ScNb<sub>4</sub>Fe<sub>5</sub> in P4/mmm; SevenNet-l3i5 (machine-learned potential); unit cell volume (10 atoms): 146.6 Å³
HfZrAsP in P-6m2; PBEsol; volume of the unit cell (8 atoms): 148.5 Å³
Cd2Sn2S3Te in P4mm; r2SCAN; unit cell volume: 199.0 Å³; number of formula units Z: 1
BeZnGe<sub>2</sub>As<sub>4</sub> in I-4; r2SCAN; volume of the conventional unit cell (Z = 2): 337.9 Å³; volume per atom: 21.12 Å³
RbAgSb<sub>2</sub>S<sub>4</sub> in C2; r2SCAN; volume of the conventional unit cell (Z = 2): 491.4 Å³
Mg3ZnS3Te in R3m; HSE06; unit cell volume (hexagonal axes): 584.6 Å³; number of atoms in the cell: 24
KMgBi in P4/nmm; r2SCAN; cell volume V (Z = 2): 201.9 Å³
Sc4GeAsSe2 in P2/m; r2SCAN; cell volume V (Z = 1): 165.5 Å³; volume per atom: 20.69 Å³